orthorhombic MnYSr2S5 (Cmc21) (at 600 K) was studied in r2SCAN, where its phononic part of the thermal conductivity equals 0.80 W/mK, its isotope-pure lattice thermal conductivity (LTC) equals 0.80 W/mK, its lattice contribution to the thermal conductivity with 100 nm grains equals 0.74 W/mK, its lattice contribution to the thermal diffusivity equals 0.47 mm²/s, its volumetric heat capacity at constant volume equals 1.70 MJ/(m³ K) and its mode-heat-capacity-weighted average anharmonic linewidth as a percentage of frequency equals 7.1. Within r2SCAN+rVV10, ZnMnCr4Te8 (F-43m) (at 300 K) is found to have a phononic part of the thermal conductivity of 8.2 W/mK, an isotope-pure lattice thermal conductivity (LTC) of 8.4 W/mK, a lattice contribution to the thermal conductivity with 100 nm grains of 3.6 W/mK, a lattice contribution to the thermal diffusivity of 5.5 mm²/s, a volumetric heat capacity at constant volume of 1.49 MJ/(m³ K) and a mode-heat-capacity-weighted average anharmonic linewidth as a percentage of frequency of 0.91. Within r2SCAN, monoclinic LaSbO4 (P21/c) (at 300 K) is found to have a phononic part of the thermal conductivity of 2.8 W/mK, an isotope-pure lattice thermal conductivity (LTC) of 2.8 W/mK, a lattice contribution to the thermal conductivity with 100 nm grains of 2.1 W/mK, a lattice contribution to the thermal diffusivity of 1.3 mm²/s, a volumetric heat capacity at constant volume of 2.16 MJ/(m³ K) and a mode-heat-capacity-weighted average anharmonic linewidth as a percentage of frequency of 1.7. tetragonal Ir5Ta4Sb5 (I-4) (at 600 K) was studied in r2SCAN, where its κph ∥ a equals 6.0 W/mK, its phonon thermal conductivity along b equals 6.0 W/mK and its lattice thermal conductivity along [001] equals 6.3 W/mK. K2NiF4-type CoLaSrO4 (I4mm) (at 300 K) was studied in r2SCAN+U, where its phononic part of the thermal conductivity equals 7.3 W/mK, its isotope-pure lattice thermal conductivity (LTC) equals 7.4 W/mK, its lattice contribution to the thermal conductivity with 100 nm grains equals 4.8 W/mK, its lattice contribution to the thermal diffusivity equals 2.8 mm²/s, its volumetric heat capacity at constant volume equals 2.66 MJ/(m³ K) and its mode-heat-capacity-weighted average anharmonic linewidth as a percentage of frequency equals 2.3. rhombohedral TaCu3Te3Se (R3m) (at 600 K) was studied in r2SCAN+rVV10, where its κph ∥ a equals 2.3 W/mK, its phonon thermal conductivity along b equals 2.3 W/mK and its lattice thermal conductivity along [001] equals 2.3 W/mK. trigonal Ga2Ca2Se2S3 (P-3m1) (at 300 K) was studied in r2SCAN+rVV10, where its phononic part of the thermal conductivity equals 9.5 W/mK, its isotope-pure lattice thermal conductivity (LTC) equals 9.8 W/mK, its lattice contribution to the thermal conductivity with 100 nm grains equals 5.9 W/mK, its lattice contribution to the thermal diffusivity equals 6.0 mm²/s, its volumetric heat capacity at constant volume equals 1.59 MJ/(m³ K) and its mode-heat-capacity-weighted average anharmonic linewidth as a percentage of frequency equals 1.0. monoclinic TaFeLaCaO6 (Pc) (at 600 K) was studied in r2SCAN+U, where its κph ∥ a equals 1.9 W/mK, its phonon thermal conductivity along b equals 1.6 W/mK and its lattice thermal conductivity along [001] equals 1.9 W/mK. Within r2SCAN, orthorhombic Zn2MgS3 (Cmc21) (at 300 K) is found to have a κph ∥ a of 14 W/mK, a phonon thermal conductivity along b of 16 W/mK and a lattice thermal conductivity along [001] of 17 W/mK. Nb3B2 (P4/mbm) (at 600 K) was studied in r2SCAN (remark: metallic, and in good metals electrons carry most of the heat; by r2SCAN, their part is 83 W/(m K) at 300 K; the lattice part leaves out scattering by electrons, so may be too high), where its κph ∥ a equals 58 W/mK, its phonon thermal conductivity along b equals 58 W/mK and its lattice thermal conductivity along [001] equals 68 W/mK. monoclinic SnCrSe3 (P21/m) (at 600 K) was studied in r2SCAN+rVV10 (remark: metallic, and in good metals electrons carry most of the heat; the lattice part leaves out scattering by electrons, so may be too high), where its phononic part of the thermal conductivity equals 1.8 W/mK, its isotope-pure lattice thermal conductivity (LTC) equals 1.9 W/mK, its lattice contribution to the thermal conductivity with 100 nm grains equals 1.4 W/mK, its lattice contribution to the thermal diffusivity equals 1.1 mm²/s, its volumetric heat capacity at constant volume equals 1.75 MJ/(m³ K) and its mode-heat-capacity-weighted average anharmonic linewidth as a percentage of frequency equals 3.2. Within r2SCAN+U, Rb3FeO3 (C2/m) (at 300 K) is found to have a phononic part of the thermal conductivity of 0.94 W/mK, an isotope-pure lattice thermal conductivity (LTC) of 0.94 W/mK, a lattice contribution to the thermal conductivity with 100 nm grains of 0.84 W/mK, a lattice contribution to the thermal diffusivity of 0.52 mm²/s, a volumetric heat capacity at constant volume of 1.81 MJ/(m³ K) and a mode-heat-capacity-weighted average anharmonic linewidth as a percentage of frequency of 6.6.